Compound & Space group & Case & Functional & Remark & Result \\
\hline
LaY3Co8 & R3m & - & r2SCAN meta-GGA & - & ρ 7.70 g/cc \\
La6RhZn2 & P-62m & - & r2SCAN meta-GGA & - & ρ 6.76 g/cc \\
VGe & Pnma & no spin & r2SCAN meta-GGA & - & ρ 7.15 g/cc; cohesion energy 4.33 eV atom⁻¹; density of states at the Fermi level 1.286 per eV per atom \\
amorphous Ta68Al32 oxide & - & - & r2SCAN+rVV10 & a learned potential made the glass & mass density 6.60 g/cc \\
FeMnF₆ & P1̄, no. 2 & - & r2SCAN+U & - & ρ 3.76 g/cc; decomposition energy (negative if stable) 22 meV per atom \\
Ta₂Mn₃O₈ & C2/c, no. 15 & - & r2SCAN+U & - & ρ 7.01 g/cc; decomposition energy (negative if stable) 5 meV per atom \\
amorphous Sb16Te84 & - & - & r2SCAN+rVV10 & a learned potential made the glass & mass density 5.833 g/cc; modulus of elasticity 21.4 GPa; mean number of nearest neighbours 2.48; average bond distance 2.892 angstrom; energy of formation from the elements 0.0751 eV atom⁻¹ \\
La2MgAu4Sn3 & P-4m2 & - & r2SCAN meta-GGA & - & ρ 10.1 g/cc \\
ScNiAg₂F₇ & Imm2, no. 44 & - & r2SCAN+U & - & ρ 4.94 g/cc \\
Zn₃MgSeTe₃ & R3m, no. 160 & - & r2SCAN meta-GGA & - & ρ 5.039 g/cc; mean distance to the closest neighbouring atom 2.592 angstrom; a-axis length 4.303 angstrom; c 42.07 angstrom; ⟨dNN⟩ (Zn site, 4-fold coordination) 2.627 angstrom \\
amorphous indium germanium gallium oxide (Ge/(In+Ge+Ga) = 0.28, Ga/(In+Ge+Ga) = 0.19) & - & - & r2SCAN+rVV10 & a learned potential made the glass & mass density 5.88 g/cc \\
ScNa₃Br₆ & P3̄1c, no. 163 & - & r2SCAN+rVV10 & - & ρ 3.40 g/cc; decomposition energy (negative if stable) 13 meV per atom; cohesion energy 3.50 eV atom⁻¹ \\